DFT results

We ran the study of a defect in DD-RSH-CAM (with r2SCAN+rVV10's lattice and size correction) on interstitial H in β-GaS (P63/mmc) and found that its defect acceptor level above the VBM (DD-RSH-CAM) is 1.38 eV, its distance of the deepest charge transition level from the closer band edge, calculated with DD-RSH-CAM is 1.38 eV, its EC − ED of interstitial hydrogen (DD-RSH-CAM) is 1.39 eV and its formation energy of interstitial H⁺ with the Fermi level at the valence band maximum (DD-RSH-CAM, H2 gas reference) is 0.64 eV.